{"compound": "Gd2CCl", "space_group": "R-3m", "method": "r²SCAN", "reflectivity for light of wavelength 450 nm [%]": 27, "reflectivity for light of wavelength 550 nm [%]": 22, "reflectivity for light of wavelength 633 nm [%]": 22, "reflectivity for light of wavelength 650 nm [%]": 21}
{"compound": "KLi3Th2Se6", "space_group": "C2/m", "method": "r2SCAN+rVV10", "computed direct band gap [eV]": 2.15, "computed fundamental gap including spin–orbit effects [eV]": 2.05}
{"compound": "SrVSeO6", "space_group": "P-31c", "method": "r²SCAN", "Vzz(Sr) [×10²¹ V/m²]": -4.27, "(Vxx − Vyy)/Vzz at the Sr site": 0.05, "magnitude of the Sr quadrupole coupling constant [MHz]": 31.5, "highest-frequency Sr NQR line [MHz]": 5.25, "Vzz(V) [×10²¹ V/m²]": -8.03, "(Vxx − Vyy)/Vzz at the V site": 0.24}
{"compound": "SnCd3Se4", "space_group": "I4/mmm", "system": "-1% biaxial strain in the (001) plane", "method": "r²SCAN", "volume [A^3/atom]": 23.7}
{"compound": "Sr4Hf3SnO12", "space_group": "P-1", "system": "N_O, Wyckoff site 2i, x = 0.22, y = 0.28, z = 0.46", "method": "r2SCAN with HSE06 band edges", "number of unpaired electrons (q = +1)": 2, "number of unpaired electrons (q = 0)": 1, "number of unpaired electrons (q = -1)": 0.00}
{"compound": "Hf2Ga3 contact to GaN (0001)", "method": "r²SCAN", "interfacial energy per unit area (γ_int) [J m⁻²]": 0.04}
{"compound": "BaSrH2F6", "space_group": "C2/c", "method": "r²SCAN", "magnitude of the Sr quadrupole coupling constant [MHz]": 29.9, "highest-frequency Sr NQR line [MHz]": 4.89, "Vzz(H) [×10²¹ V/m²]": 1.20, "(Vxx − Vyy)/Vzz at the H site": 0.06, "magnitude of the H quadrupole coupling constant [MHz]": 0.083, "highest-frequency H NQR line [MHz]": 0.063}
{"compound": "IrPTe", "space_group": "Pbca", "system": "mobile electrons", "method": "r2SCAN with spin–orbit coupling", "remark": "The undoped crystal's own electrons and holes change the coefficient by 10 μV/K or more up to 10¹⁸ per cm³ at 900 K, and the second set's often at heavier doping and lower temperature too. Those values hang on the gap, and on giving electrons and holes the same relaxation time. r2SCAN usually makes a gap too narrow. HSE06 gives these bands a gap of 1.54 eV", "thermopower S with 1e+18 carriers/cm³ at 900 K [μV/K]": -580, "thermopower S with 1e+19 carriers/cm³ at 900 K [μV/K]": -448, "thermopower S with 1e+20 carriers/cm³ at 900 K [μV/K]": -258, "thermopower S with 1e+21 carriers/cm³ at 900 K [μV/K]": -107}
{"compound": "MgAu5Ga(112)", "space_group": "P4/mmm", "system": "terminated by 2 Au, with MgAuGa beneath", "method": "r²SCAN", "mean in-plane tensile surface stress [N/m]": 2.3}
{"compound": "WRu2Ir", "space_group": "Ama2", "method": "r²SCAN", "ε2 at 0.5 eV excluding the intraband (Drude) term": 102, "ε2 at 0.75 eV excluding the intraband (Drude) term": 53, "ε2 at 1 eV excluding the intraband (Drude) term": 35, "ε2 at 1.25 eV excluding the intraband (Drude) term": 35, "ε2 at 1.5 eV excluding the intraband (Drude) term": 38, "ε2 at 2 eV excluding the intraband (Drude) term": 40}
{"compound": "HoPt2In", "space_group": "P6_3/mmc", "method": "r²SCAN", "Ho 5d orbital occupancy per atom": 2.0, "Ho 5d-band center vs. EF (occupied states) [eV]": -2.96, "Pt 5d orbital occupancy per atom": 9.0, "Pt 5d-band center vs. EF (occupied states) [eV]": -3.30, "In 5s orbital occupancy per atom": 1.2, "In 5s-band center vs. EF (occupied states) [eV]": -6.33}
{"compound": "Rh2B", "space_group": "Pnma", "system": "(010) surface, 3.8 Å film", "method": "HSE06", "remark": "doubtful: it includes the strain energy of another functional's geometry", "surface energy [J m⁻²]": 1.83}
{"compound": "Ta5Ge3", "space_group": "I4/mcm", "system": "(101) surface, ending in half a plane of Ta over Ge, Ta, Ge, Ta, Ge and 3 Ta", "method": "r²SCAN", "work function [eV]": 3.81}
{"compound": "BaMg2Bi2 (0001) covered by RbYS2 (0001)", "method": "r2SCAN+rVV10", "ideal work of separation [J m⁻²]": 0.17, "closest atomic contact across the interface [Å]": 3.62, "potential step due to the interface dipole [eV]": -0.87}
{"compound": "CsAuBr2", "space_group": "P4/nmm", "method": "r²SCAN", "me* [mₑ]": 0.24}
{"compound": "Rb4K3AgF8", "space_group": "R-3m", "method": "r²SCAN", "average atomic basin volume of rubidium from Bader analysis [Å3]": 25.1, "average atomic basin volume of potassium from Bader analysis [Å3]": 19.3, "average atomic basin volume of silver from Bader analysis [Å3]": 22.3, "average atomic basin volume of fluorine from Bader analysis [Å3]": 17.1}
{"compound": "LaRu2ZnP(111)", "space_group": "P4/nmm", "method": "r²SCAN", "work function [eV]": 3.91}
{"compound": "NiPd3Se8", "space_group": "C2/m", "method": "r2SCAN+rVV10", "elastic stiffness constant C11 [GPa]": 57.4, "elastic stiffness constant C12 [GPa]": 39.7, "elastic stiffness constant C13 [GPa]": 38.7, "elastic stiffness constant C22 [GPa]": 157, "elastic stiffness constant C23 [GPa]": 58.6, "elastic stiffness constant C33 [GPa]": 156}
{"compound": "AgGa3As2Se2", "space_group": "P-4m2", "system": "under biaxial strain of +2.4% in the (110) plane", "method": "SCAN", "remark": "doubtful: the gap is so narrow that the bands may be crossed or inverted", "computed direct band gap [eV]": 0.090}
{"compound": "Ca2Ga3", "space_group": "Fdd2", "method": "r²SCAN", "elastic stiffness constant C11 [GPa]": 86.1, "elastic stiffness constant C12 [GPa]": 41.6, "elastic stiffness constant C13 [GPa]": 19.8, "elastic stiffness constant C22 [GPa]": 81.0, "elastic stiffness constant C23 [GPa]": 31.3, "elastic stiffness constant C33 [GPa]": 94.9}
{"compound": "CaY2As2", "space_group": "P4/mbm", "method": "r²SCAN", "average atomic basin volume of calcium from Bader analysis [Å3]": 15.1, "average atomic basin volume of yttrium from Bader analysis [Å3]": 18.2, "average atomic basin volume of arsenic from Bader analysis [Å3]": 33.1}
{"compound": "FeAu3In20Se32", "space_group": "C2", "method": "r2SCAN+rVV10", "density ρ [g/cm3]": 5.78, "formation energy ΔEcp relative to the most competing phases [meV per atom]": 27, "atomization energy per atom [eV atom⁻¹]": 3.37, "electronic DOS g(EF) [per eV per atom]": 0.08}
{"compound": "CaBi2NiO6", "space_group": "P2_1/c", "method": "r2SCAN+U", "conduction-band effective mass at 13° from the normal to the (001) plane [mₑ]": 0.87, "conduction-band effective mass normal to that direction [mₑ]": 1.2}
{"compound": "YAlSi", "space_group": "Cmcm", "method": "r2SCAN with spin–orbit coupling", "remark": "The undoped crystal's own electrons and holes change the coefficient by 10 μV/K or more up to 10²¹ per cm³ at 300 K, up to 10²¹ at 600 K and up to 10²¹ at 900 K, and the second set's often at heavier doping and lower temperature too. Those values hang on the overlap, and on giving electrons and holes the same relaxation time. r2SCAN can close a real gap", "a-axis electrical conductivity per relaxation time σ/τ of the undoped material at room temperature [×10¹⁸ per Ω m s]": 510, "a-axis electrical conductivity per relaxation time σ/τ of the undoped material at 600 K [×10¹⁸ per Ω m s]": 500, "a-axis electrical conductivity per relaxation time σ/τ of the undoped material at 900 K [×10¹⁸ per Ω m s]": 500, "undoped conductivity σ along lattice vector b divided by scattering time τ at room temperature [×10¹⁸ per Ω m s]": 200, "undoped conductivity σ along lattice vector b divided by scattering time τ at 600 K [×10¹⁸ per Ω m s]": 200, "undoped conductivity σ along lattice vector b divided by scattering time τ at 900 K [×10¹⁸ per Ω m s]": 200}